DFT results

[r²SCAN] Hf2Ru5OsAl4 (P-3m1), (11-20) facet (remark: on (11−20), with the saddle 0.43 eV below the gas): barrier to splitting gaseous N2 in r2SCAN = 0.00 eV